1. LaS on 4H-SiC(0001): DFT-r2SCAN interfacial energy 2.18 J/m^2
2. Ca$_2$In on a CdZnTe$_2$(110) substrate: DFT-r2SCAN interfacial energy -1.63 J/m^2
3. Rh$_2$Si on a SiGe(100) substrate: DFT-r2SCAN interfacial energy 0.490 J/m^2